compound	space group	method	result
YNiHgGe<sub>2</sub>	I-4m2	optB86b-vdW	conventional cell volume (Z = 2) 188.6 Å³
Au<sub>2</sub>CdSnS<sub>4</sub>	I-42m	PBEsol	conventional cell volume 377.1 Å³; number of formula units Z 2
SnSiC2	Pna21	r²SCAN+rVV10	volume of the unit cell 204.8 Å³; number of formula units Z 4
MoGa<sub>2</sub>Si	P1	r2SCAN	volume of the unit cell 174.5 Å³; number of formula units Z 3
Mg8As4BrCl3	R-3m	PBE+D3	unit cell volume (hexagonal axes) 1055 Å³; number of formula units Z 3
Zn5InTe6	P3m1	r2SCAN	cell volume V (Z = 2) 701.5 Å³
CaSc<sub>2</sub>In<sub>3</sub>	P2/m	HSE06	volume of the conventional unit cell 146.6 Å³; number of formula units Z 1
Mo<sub>2</sub>GaB<sub>2</sub>	P4/mbm	r2SCAN	cell volume (Z = 2) 109.3 Å³
SnSiGe<sub>2</sub>	Fmm2	GFN1-xTB (tight binding)	unit cell volume (16 atoms) 427.1 Å³
ZnAl<sub>2</sub>Se<sub>4</sub> (zinc aluminum selenide)	I-42m	PET-OMAD-S (machine-learned potential)	volume of the unit cell 327.1 Å³; number of atoms in the cell 14
LuNiAl2	Cmcm	SevenNet-l3i5 (machine-learned potential)	unit cell volume (Z = 4) 273.4 Å³
LiLuSe2	R-3m	PET-MAD-S 1.6 (machine-learned potential)	unit cell volume (hexagonal axes, 12 atoms) 264.3 Å³